Computed values

monoclinic PS2Se2Tl [C2, no. 5]
functional: PBEsol
energy of formation: -0.16 eV per atom

AgCu3Au3In [P3m1], 2 + 2 superlattice
functional: PBEsol
volume: 15.5 Å³ per atom

tetragonal La2AgAl7 intermetallic [P4mm, no. 99]
functional: r2SCAN
unscreened plasma energy of free electrons: 2.53 eV
least unscreened plasma energy over polarisations: 2.03 eV
lowest plasmon: 13.23 eV
plasmonic quality −ε1/ε2 at 633 nm: 0.14
sunlight absorbed by an opaque piece: 37 %
daylight through a 10 nm film: 17 %

monoclinic GaS2Sb [P2/c, no. 13]
functional: r2SCAN
energy of formation: -0.45 eV per atom

rock-salt HfC [Fm-3m], (100) surface, sites: 1
functional: RPA, on RPBE's structures
adsorption energy of N in the RPA: 0.28 eV

rhombohedral ordered W0.875Mo0.125 [R-3m, no. 166]
functional: r2SCAN
percent change of axes for 1 percent of volume (a): 0.34
percent change of axes for 1 percent of volume (c): 0.33

monoclinic nickel gold gallium oxide (NiAu2GaO6) [C2/c, no. 15], at 600 K
functional: r2SCAN+U
cubic forces at classical thermal displacements percent of harmonic: 18
four phonon percent of heat carrying phonons scattering: 7
tunnelling percent of conductivity: 8

amorphous Zn55In16Sn15Si14 oxide
functional: r2SCAN+rVV10
remark: a learned potential made the glass
mean Born charge (In): 3.22 e
mean Born charge (O): -1.99 e
mean Born charge (Si): 3.20 e
mean Born charge (Sn): 3.91 e
mean Born charge (Zn): 2.13 e

orthorhombic rubidium platinum selenide (Rb2PtSe2) [Immm, no. 71]
functional: HSE06
calculated least direct gap: 2.68 eV

tetragonal thallium copper sulfide (TlCu4S3) [P4/mmm, no. 123]
functional: r2SCAN
wavelength (dip in reflectance): 680 nm
reflectance (dip in reflectance): 22 %

tetragonal vanadium telluride (V3Te2) [I4/mmm, no. 139]
functional: r2SCAN+rVV10
rms displacement along one axis at 0 K (V): 0.045 Å
rms displacement along one axis at 0 K (Te): 0.038 Å

monoclinic MoO7SeZn2 [P2_1, no. 4]
functional: r2SCAN
highest phonon frequency: 962 cm-1
highest longitudinal phonon frequency at gamma: 962 cm-1
mean phonon frequency: 359 cm-1
Debye temperature of the mean phonon frequency: 688 K
widest phonon gap: 108 cm-1
zero point energy: 66.7 meV/atom

monoclinic silver copper fluoride (AgCu2F8) [P2_1/c, no. 14]
functional: r2SCAN shifted to the HSE06 gap
calculated onset above band gap: 0.03 eV
onset of direct absorption at 10 per μm: 2.88 eV
direct absorption at 589 nm: 0.00 per μm
efficiency of an ideal solar cell 0.5 μm thick by direct absorption: 10.5 %

P63/mmc Ti2AlN(0001) on Im-3m W(110), fit 4
functional: r2SCAN+rVV10
work of separation: 6.04 J/m²
shortest distance across: 2.70 Å
contact potential: -0.0560 eV

trigonal RuIrCo intermetallic [P3m1, no. 156], at 4 GPa
functional: PBEsol
density of states within about 0.2 eV of the Fermi level: 1.053 states/eV per atom
spin polarisation near the Fermi level: 1.11 %
largest spin moment on one atom: 1.487 μB
orbital moment of the most magnetic element: 0.083 μB

tetragonal Ca2CoSn8 intermetallic [P4/mmm, no. 123]
functional: r2SCAN
shear modulus: 25.1 GPa
Young's modulus: 64.9 GPa
Poisson ratio: 0.29
density: 6.70 g/cm³
hydrostatic bulk modulus: 52.2 GPa
universal anisotropy index: 0.32